First-principles data

trigonal CdBrCl (space group No. 156) was studied in r2SCAN+rVV10, where its occupation n_4d per Cd atom equals 10, its occupied Cd 4d band center relative to the valence band maximum equals -6.89 eV, its occupation n_4p per Br atom equals 5.6, its occupied Br 4p band center relative to the valence band maximum equals -1.27 eV, its occupation n_3p per Cl atom equals 5.7 and its occupied Cl 3p band center relative to the valence band maximum equals -1.94 eV.